Calculations on negative charge carriers (e⁻) in Na2Cd3(P2O7)2 (P-1, no. 2) with r2SCAN + SOC yield a Seebeck coefficient at 900 K and a carrier concentration of 1e+18 cm⁻³ of -540 μV K⁻¹, a Seebeck coefficient at 900 K and a carrier concentration of 1e+19 cm⁻³ of -343 μV K⁻¹ and a Seebeck coefficient at 900 K and a carrier concentration of 1e+20 cm⁻³ of -161 μV K⁻¹.
Calculations on electrons in Nb2O3 (C2/c) with HSE06 + SOC yield a Seebeck coefficient at 900 K and a carrier concentration of 1e+18 cm⁻³ of -6 μV K⁻¹, a Seebeck coefficient at 900 K and a carrier concentration of 1e+19 cm⁻³ of -6 μV K⁻¹, a Seebeck coefficient at 900 K and a carrier concentration of 1e+20 cm⁻³ of -6 μV K⁻¹ and a Seebeck coefficient at 900 K and a carrier concentration of 1e+21 cm⁻³ of -14 μV K⁻¹.
Calculations on negative charge carriers (e⁻) in Li2CaSiO4 (I-42m, no. 121) with r2SCAN + SOC yield a Seebeck coefficient at 900 K and a carrier concentration of 1e+18 cm⁻³ of -552 μV K⁻¹, a Seebeck coefficient at 900 K and a carrier concentration of 1e+19 cm⁻³ of -356 μV K⁻¹, a Seebeck coefficient at 900 K and a carrier concentration of 1e+20 cm⁻³ of -172 μV K⁻¹ and a Seebeck coefficient at 900 K and a carrier concentration of 1e+21 cm⁻³ of -83 μV K⁻¹.
Calculations on holes in BaMg2Sn2 (P4/nmm) with r2SCAN + SOC (remark: The undoped crystal's own electrons and holes change the coefficient by 10 μV/K or more up to 10²¹ per cm³ at 300 K, up to 10²¹ at 600 K and up to 10²¹ at 900 K, and the second set's often at heavier doping and lower temperature too. Those values, of which some even have their sign reversed, hang on the overlap, and on giving electrons and holes the same relaxation time. r2SCAN can close a real gap. HSE06 gives these bands no gap) yield a Seebeck coefficient at 900 K and a carrier concentration of 1e+18 cm⁻³ of -1 μV K⁻¹ and a Seebeck coefficient at 900 K and a carrier concentration of 1e+19 cm⁻³ of -1 μV K⁻¹.
With HSE06 + SOC, we obtain for negative charge carriers (e⁻) in Mg2ZnS3 (Cc, no. 9) a Seebeck coefficient at 900 K and a carrier concentration of 1e+18 cm⁻³ of -462 μV K⁻¹, a Seebeck coefficient at 900 K and a carrier concentration of 1e+19 cm⁻³ of -269 μV K⁻¹ and a Seebeck coefficient at 900 K and a carrier concentration of 1e+20 cm⁻³ of -112 μV K⁻¹.
Calculations on negative charge carriers (e⁻) in wurtzite-stannite Cu2CdSiS4 with r2SCAN + SOC yield a Seebeck coefficient at 900 K and a carrier concentration of 1e+18 cm⁻³ of -459 μV K⁻¹, a Seebeck coefficient at 900 K and a carrier concentration of 1e+19 cm⁻³ of -267 μV K⁻¹ and a Seebeck coefficient at 900 K and a carrier concentration of 1e+20 cm⁻³ of -111 μV K⁻¹.
Calculations on electrons in Zn4(P2S6)3 (C2/m) with r2SCAN + SOC yield a Seebeck coefficient at 900 K and a carrier concentration of 1e+18 cm⁻³ of -688 μV K⁻¹, a Seebeck coefficient at 900 K and a carrier concentration of 1e+19 cm⁻³ of -490 μV K⁻¹, a Seebeck coefficient at 900 K and a carrier concentration of 1e+20 cm⁻³ of -290 μV K⁻¹ and a Seebeck coefficient at 900 K and a carrier concentration of 1e+21 cm⁻³ of -75 μV K⁻¹.
With r2SCAN + SOC, we obtain for negative charge carriers (e⁻) in natisite-type Na2TiGeO5 a Seebeck coefficient at 900 K and a carrier concentration of 1e+18 cm⁻³ of -832 μV K⁻¹, a Seebeck coefficient at 900 K and a carrier concentration of 1e+19 cm⁻³ of -634 μV K⁻¹, a Seebeck coefficient at 900 K and a carrier concentration of 1e+20 cm⁻³ of -436 μV K⁻¹ and a Seebeck coefficient at 900 K and a carrier concentration of 1e+21 cm⁻³ of -236 μV K⁻¹.
Calculations on negative charge carriers (e⁻) in Hg3O2Cl2 (P2_1/c, no. 14) with r2SCAN + SOC (remark: The undoped crystal's own electrons and holes change the coefficient by 10 μV/K or more up to 10¹⁸ per cm³ at 600 K and up to 10¹⁹ at 900 K, and the second set's often at heavier doping and lower temperature too. Those values hang on the gap, and on giving electrons and holes the same relaxation time. r2SCAN usually makes a gap too narrow. HSE06 gives these bands a gap of 1.29 eV) yield a Seebeck coefficient at 900 K and a carrier concentration of 1e+18 cm⁻³ of -256 μV K⁻¹, a Seebeck coefficient at 900 K and a carrier concentration of 1e+19 cm⁻³ of -250 μV K⁻¹ and a Seebeck coefficient at 900 K and a carrier concentration of 1e+20 cm⁻³ of -111 μV K⁻¹.
Calculations on negative charge carriers (e⁻) in GaAl4P5 (Imm2, no. 44) with HSE06 + SOC yield a Seebeck coefficient at 900 K and a carrier concentration of 1e+18 cm⁻³ of -610 μV K⁻¹, a Seebeck coefficient at 900 K and a carrier concentration of 1e+19 cm⁻³ of -413 μV K⁻¹, a Seebeck coefficient at 900 K and a carrier concentration of 1e+20 cm⁻³ of -224 μV K⁻¹ and a Seebeck coefficient at 900 K and a carrier concentration of 1e+21 cm⁻³ of -85 μV K⁻¹.
With r2SCAN + SOC, we obtain for holes in TlCu3Se2 (C2/m) (remark: The undoped crystal's own electrons and holes change the coefficient by 10 μV/K or more up to 10¹⁹ per cm³ at 300 K, up to 10²⁰ at 600 K and up to 10²⁰ at 900 K, and the second set's often at heavier doping and lower temperature too. Those values, of which some even have their sign reversed, hang on the gap, and on giving electrons and holes the same relaxation time. r2SCAN usually makes a gap too narrow. HSE06 gives these bands a gap of 0.62 eV) a Seebeck coefficient at 900 K and a carrier concentration of 1e+18 cm⁻³ of -88 μV K⁻¹, a Seebeck coefficient at 900 K and a carrier concentration of 1e+19 cm⁻³ of -74 μV K⁻¹, a Seebeck coefficient at 900 K and a carrier concentration of 1e+20 cm⁻³ of 64 μV K⁻¹ and a Seebeck coefficient at 900 K and a carrier concentration of 1e+21 cm⁻³ of 130 μV K⁻¹.
Calculations on negative charge carriers (e⁻) in Na2PtO3 (Fddd, no. 70) with HSE06 + SOC yield a Seebeck coefficient at 900 K and a carrier concentration of 1e+18 cm⁻³ of -756 μV K⁻¹, a Seebeck coefficient at 900 K and a carrier concentration of 1e+19 cm⁻³ of -558 μV K⁻¹, a Seebeck coefficient at 900 K and a carrier concentration of 1e+20 cm⁻³ of -360 μV K⁻¹ and a Seebeck coefficient at 900 K and a carrier concentration of 1e+21 cm⁻³ of -166 μV K⁻¹.
With HSE06 + SOC, we obtain for holes in Ba2AuN (R-3m, no. 166) a Seebeck coefficient at 900 K and a carrier concentration of 1e+18 cm⁻³ of 244 μV K⁻¹, a Seebeck coefficient at 900 K and a carrier concentration of 1e+19 cm⁻³ of 550 μV K⁻¹, a Seebeck coefficient at 900 K and a carrier concentration of 1e+20 cm⁻³ of 364 μV K⁻¹ and a Seebeck coefficient at 900 K and a carrier concentration of 1e+21 cm⁻³ of 172 μV K⁻¹.
With HSE06 + SOC, we obtain for negative charge carriers (e⁻) in beta-Sb2O3 a Seebeck coefficient at 900 K and a carrier concentration of 1e+18 cm⁻³ of -619 μV K⁻¹, a Seebeck coefficient at 900 K and a carrier concentration of 1e+19 cm⁻³ of -422 μV K⁻¹, a Seebeck coefficient at 900 K and a carrier concentration of 1e+20 cm⁻³ of -234 μV K⁻¹ and a Seebeck coefficient at 900 K and a carrier concentration of 1e+21 cm⁻³ of -94 μV K⁻¹.
Calculations on holes in Bi2Ge2Se5 (P-3m1, no. 164) with HSE06 + SOC yield a Seebeck coefficient at 900 K and a carrier concentration of 1e+19 cm⁻³ of 319 μV K⁻¹, a Seebeck coefficient at 900 K and a carrier concentration of 1e+20 cm⁻³ of 296 μV K⁻¹ and a Seebeck coefficient at 900 K and a carrier concentration of 1e+21 cm⁻³ of 125 μV K⁻¹.
With r2SCAN + SOC, we obtain for electrons in Y2GeO5 (C2/c) a Seebeck coefficient at 900 K and a carrier concentration of 1e+18 cm⁻³ of -542 μV K⁻¹, a Seebeck coefficient at 900 K and a carrier concentration of 1e+19 cm⁻³ of -346 μV K⁻¹ and a Seebeck coefficient at 900 K and a carrier concentration of 1e+20 cm⁻³ of -163 μV K⁻¹.
Calculations on negative charge carriers (e⁻) in NaCaIrH6 (F-43m, no. 216) with r2SCAN + SOC yield a Seebeck coefficient at 900 K and a carrier concentration of 1e+18 cm⁻³ of -652 μV K⁻¹, a Seebeck coefficient at 900 K and a carrier concentration of 1e+19 cm⁻³ of -454 μV K⁻¹, a Seebeck coefficient at 900 K and a carrier concentration of 1e+20 cm⁻³ of -260 μV K⁻¹ and a Seebeck coefficient at 900 K and a carrier concentration of 1e+21 cm⁻³ of -97 μV K⁻¹.
With r2SCAN + SOC, we obtain for holes in AgIn2SbTe2 (Cmc2_1, no. 36) (remark: The undoped crystal's own electrons and holes change the coefficient by 10 μV/K or more up to 10¹⁸ per cm³ at 300 K, up to 10¹⁹ at 600 K and up to 10²⁰ at 900 K, and the second set's often at heavier doping and lower temperature too. Those values, of which some even have their sign reversed, hang on the gap, and on giving electrons and holes the same relaxation time. r2SCAN usually makes a gap too narrow. HSE06 gives these bands a gap of 0.35 eV) a Seebeck coefficient at 900 K and a carrier concentration of 1e+18 cm⁻³ of -102 μV K⁻¹, a Seebeck coefficient at 900 K and a carrier concentration of 1e+19 cm⁻³ of -6 μV K⁻¹, a Seebeck coefficient at 900 K and a carrier concentration of 1e+20 cm⁻³ of 206 μV K⁻¹ and a Seebeck coefficient at 900 K and a carrier concentration of 1e+21 cm⁻³ of 80 μV K⁻¹.
With HSE06 + SOC, we obtain for holes in cubic SrF2 a Seebeck coefficient at 900 K and a carrier concentration of 1e+18 cm⁻³ of 976 μV K⁻¹, a Seebeck coefficient at 900 K and a carrier concentration of 1e+19 cm⁻³ of 778 μV K⁻¹, a Seebeck coefficient at 900 K and a carrier concentration of 1e+20 cm⁻³ of 579 μV K⁻¹ and a Seebeck coefficient at 900 K and a carrier concentration of 1e+21 cm⁻³ of 381 μV K⁻¹.
Calculations on holes in ZnSnF4 (P-1, no. 2) with r2SCAN + SOC yield a Seebeck coefficient at 900 K and a carrier concentration of 1e+18 cm⁻³ of 731 μV K⁻¹, a Seebeck coefficient at 900 K and a carrier concentration of 1e+19 cm⁻³ of 532 μV K⁻¹, a Seebeck coefficient at 900 K and a carrier concentration of 1e+20 cm⁻³ of 335 μV K⁻¹ and a Seebeck coefficient at 900 K and a carrier concentration of 1e+21 cm⁻³ of 143 μV K⁻¹.
With r2SCAN + SOC, we obtain for holes in Cu2MgSiSe4 (I-42m, no. 121) a Seebeck coefficient at 900 K and a carrier concentration of 1e+18 cm⁻³ of 760 μV K⁻¹, a Seebeck coefficient at 900 K and a carrier concentration of 1e+19 cm⁻³ of 570 μV K⁻¹, a Seebeck coefficient at 900 K and a carrier concentration of 1e+20 cm⁻³ of 375 μV K⁻¹ and a Seebeck coefficient at 900 K and a carrier concentration of 1e+21 cm⁻³ of 199 μV K⁻¹.
Calculations on negative charge carriers (e⁻) in maldonite (Au2Bi) with r2SCAN + SOC (remark: The undoped crystal's own electrons and holes change the coefficient by 10 μV/K or more up to 10²¹ per cm³ at 300 K, up to 10²¹ at 600 K and up to 10²¹ at 900 K, and the second set's often at heavier doping and lower temperature too. Those values hang on the overlap, and on giving electrons and holes the same relaxation time. r2SCAN can close a real gap) yield a Seebeck coefficient at 900 K and a carrier concentration of 1e+18 cm⁻³ of -4 μV K⁻¹, a Seebeck coefficient at 900 K and a carrier concentration of 1e+19 cm⁻³ of -4 μV K⁻¹, a Seebeck coefficient at 900 K and a carrier concentration of 1e+20 cm⁻³ of -4 μV K⁻¹ and a Seebeck coefficient at 900 K and a carrier concentration of 1e+21 cm⁻³ of -7 μV K⁻¹.
Calculations on electrons in TeSe3O9 (Cc) with HSE06 + SOC yield a Seebeck coefficient at 900 K and a carrier concentration of 1e+18 cm⁻³ of -724 μV K⁻¹, a Seebeck coefficient at 900 K and a carrier concentration of 1e+19 cm⁻³ of -526 μV K⁻¹, a Seebeck coefficient at 900 K and a carrier concentration of 1e+20 cm⁻³ of -327 μV K⁻¹ and a Seebeck coefficient at 900 K and a carrier concentration of 1e+21 cm⁻³ of -128 μV K⁻¹.
With r2SCAN + SOC, we obtain for negative charge carriers (e⁻) in Ba3Sc2MoO9 (P-3m1, no. 164) a Seebeck coefficient at 900 K and a carrier concentration of 1e+18 cm⁻³ of -792 μV K⁻¹, a Seebeck coefficient at 900 K and a carrier concentration of 1e+19 cm⁻³ of -594 μV K⁻¹, a Seebeck coefficient at 900 K and a carrier concentration of 1e+20 cm⁻³ of -396 μV K⁻¹ and a Seebeck coefficient at 900 K and a carrier concentration of 1e+21 cm⁻³ of -197 μV K⁻¹.